DFT results

[DFT (PBEsol)] BaSiTe3 (P-1): volume of the conventional unit cell = 348.3 Å³, number of atoms in the cell = 10, volume per atom = 34.83 Å³
[r2SCAN meta-GGA] CuSnSbSe3 (Pmn21): unit-cell volume = 654.2 Å³, number of atoms in the cell = 24
[r2SCAN meta-GGA] ScAlMgO4 (scandium aluminum magnesium oxide) (R3m): volume of the unit cell (hexagonal axes) = 226.1 Å³, number of formula units Z = 3, volume per atom = 10.76 Å³
[r2SCAN+rVV10] C16H13Cl5CoN4 (P-1): volume of the conventional unit cell (78 atoms) = 890.0 Å³, volume per atom = 11.41 Å³
[r2SCAN meta-GGA] LaMn2Si2 (lanthanum manganese silicide) (I4/mmm): volume of the conventional unit cell = 184.9 Å³, number of atoms in the cell = 10, volume per atom = 18.49 Å³
[SevenNet-l3i5+D3(BJ) (machine-learned potential)] ZnTe (R3m): unit cell volume (hexagonal axes) = 510.3 Å³, number of atoms in the cell = 18, volume per atom = 28.35 Å³
[rMS-RPBEl] HfCrN (hafnium chromium nitride) (P4/nmm): conventional cell volume (6 atoms) = 70.66 Å³
[r2SCAN+rVV10] NaScGeO4 (I-4): cell volume = 221.6 Å³, number of formula units Z = 2